formula	space group	system	theory	remark	result
RbCoF4	P-1	-	r2SCAN+U	-	K/G 2.56; v_l 3.16 km s⁻¹; transverse sound velocity 1.60 km s⁻¹; Debye sound velocity v_D 1.80 km s⁻¹; Debye temperature θ_D 212 K; lower limit of lattice thermal conductivity 0.56 W m-1 K-1
Sc2FeAu	P4/mmm	-	r2SCAN	-	zz component of the Sc electric-field-gradient tensor in its principal axis system 0.70 ×10²¹ V/m²; Sc-site field-gradient asymmetry parameter 0.00; magnitude of e²qQ/h at the Sc site 3.71 MHz; highest nuclear quadrupole resonance frequency of scandium 0.795 MHz; Fe-site field-gradient asymmetry parameter 0.00
DyCuOTe	P4/nmm, #129	-	r2SCAN+SOC	-	electronic DOS in a window of about ±0.4 eV centered on the Fermi energy 0.548 states/eV per atom; maximum local spin moment 4.643 Bohr magnetons; largest single-atom μ_orb (magnitude) 0.825 Bohr magnetons
Lu₂MgS₄ thiospinel	-	-	r2SCAN	-	E_hull 0.0 meV atom⁻¹; cohesion energy 5.32 eV/atom; density 5.08 g cm⁻³
Fe₂Ge₃	P4̄c2, #116	-	r2SCAN	-	density 7.82 g cm⁻³
Cs₃Bi₃USe₈	R3̄m, #166	-	r2SCAN+rVV10	-	E_hull 4 meV atom⁻¹; cohesion energy 3.56 eV/atom; density 5.95 g cm⁻³; formation energy with SOC -0.991 eV/atom
La₂Ir₃PtAl₄	P4̄m2, #115	-	r2SCAN	-	imaginary part of the interband dielectric function at 3 eV 14; imaginary part of the interband dielectric function at 5 eV 7.1
I-42d SiO2(101) on Fd-3m Si(111)	-	-	r2SCAN+rVV10	-	shortest nearest-neighbor distance across the interface 1.64 angstrom
cubic antiperovskite Ca₃PN	-	vacancy on the N sublattice, under the most favorable growth conditions for the defect	r2SCAN with HSE06 band edges	further charges may be stable; The perfect crystal gains by a distortion that a defect or a carrier set off in another calculation, so it is probably unstable at 0 K, and these numbers are for the undistorted form	ΔE_f(q = +3) with the Fermi energy at the VBM -0.91 eV; ΔE_f(q = +2) with the Fermi energy at the VBM -1.17 eV; ΔE_f(q = +1) with the Fermi energy at the VBM -0.26 eV; ΔE_f(q = 0) with the Fermi energy at the VBM 1.37 eV
Fe₅NiRh₂	I4/mmm, #139	-	r2SCAN	-	color coordinate L* 79; CIELAB a* (+ red, − green) -1; b* -2; CIELAB chroma C* 2
GaP	I4mm, #107	-	HSE06	-	electronic DOS in a window of about ±0.2 eV centered on the Fermi energy 0.300 states/eV per atom; average v_F 9.293 10⁵ m/s
TaCoGe	P4₂/mmc, #131	-	r2SCAN	-	volume 16 Å^3/atom